According to r²SCAN, PdMo$_{4}$Nb$_{5}$ in P4/mmm, No. 123 has an imaginary dielectric function ε$_{2}$ (interband only) at 0.5 eV of 119, an imaginary dielectric function ε$_{2}$ (interband only) at 0.75 eV of 79, an imaginary dielectric function ε$_{2}$ (interband only) at 1 eV of 56, an imaginary dielectric function ε$_{2}$ (interband only) at 1.25 eV of 49, an imaginary dielectric function ε$_{2}$ (interband only) at 1.5 eV of 43 and an imaginary dielectric function ε$_{2}$ (interband only) at 2 eV of 27. At the rVV10 level, C8H9NSe in P-1 shows a unit-cell parameter a of 6.036 Å, a b-axis lattice constant of 7.887 Å, a lattice constant c of 8.642 Å, a calculated density of 1.682 g/cc, an average nearest-neighbor distance ⟨d$_{NN}$⟩ of 1.159 Å and a minimum first-shell distance around N of 1.041 Å.